We ran r2SCAN on ErNiAl$_{4}$ in Cmcm, orthorhombic (remark: 4f moments left out) and found that its magnetic moment is 0.00 μB/formula unit.
When FrPbI$_{3}$ in Pnma, orthorhombic is calculated with r2SCAN+rVV10, the magnetic moment is 0.00 μB/formula unit.